Formula	Symmetry	Method	Remark	Result
triclinic Fe5 O16 P4	P-1	r²SCAN+U	-	total spin moment 0.00 μB per formula unit
orthorhombic Ag2 Fe1 Mn3 O8	Pmc2_1	PBE+U	another spin order may be lower	magnetic moment 14.99 μB/formula unit
B2 PdCu	Pm-3m	PBE	-	net magnetic moment 0.00 μB/formula unit
tetragonal S4 Sn1 Zn2	I-42m	r2SCAN	-	net magnetic moment 0.00 μB/formula unit
triclinic Al1 O20 Ti5 W1 Zr3	P-1	r2SCAN	-	total magnetic moment 0.00 μB per formula unit
orthorhombic Ag1 Nb1 O4 Sr1	Cmme	r2SCAN	-	net magnetic moment 0.00 μB/formula unit
triclinic Al2 Ir1 Ni6 Zn3	P1	r2SCAN	-	total spin moment 0.00 μB/formula unit
monoclinic Al1 F6 Fe1 In1	C2	r²SCAN+U	-	net magnetic moment 4.00 μB per formula unit
monoclinic Cu2 O6 Rh1 Se1	C2/c	r2SCAN	-	total magnetic moment 1.0 μB per formula unit
tetragonal I4 Sr1 Zn1	I-42m	r²SCAN+rVV10	-	net moment per formula unit 0.00 μB
hexagonal Co6 Ni1 Pt1	P-6m2	BLYP	-	total magnetic moment 10.80 μB/formula unit
trigonal Br6 Na1 Pa1 Rb1	P-31c	r²SCAN+rVV10	-	magnetic moment 1.00 μB per formula unit
Lu5Ge3	Pnma	r2SCAN	the magnetic order is undecided	net moment 0.63 μB/formula unit
cubic Co5 Li1 Se8	F-43m	r2SCAN	-	magnetic moment per formula unit 2.02 μB
orthorhombic In1 S5 Tb1 Zr1	Cmc2_1	r²SCAN+rVV10	4f moments left out	total spin moment per formula unit 0.00 μB
rhombohedral At1 Cl6 Li1	R-3	r²SCAN+rVV10	-	magnetic moment per formula unit 0.00 μB